Simulation summary

diamond cubic elemental silicon (space group #227), Cr_i–Zn_Si center
functional: HSE06
net spin moment at charge +1: 3 μ_B
net spin moment at charge 0: 4 μ_B
net spin moment at charge -1: 5 μ_B

β-trisilicon tetranitride, Si_N–Hf_Si center
functional: HSE06
net spin moment at charge +1: 0 μ_B
net spin moment at charge 0: 1 μ_B
net spin moment at charge -1: 0 μ_B
net spin moment at charge -2: 1 μ_B

HfZrO4 (space group Pc), La on Zr's site next to Y on Hf's site, an ordered alloy
functional: HSE06
remark: the host may rearrange around La_Zr–Y_Hf(+1)
net spin moment at charge +1: 1 μ_B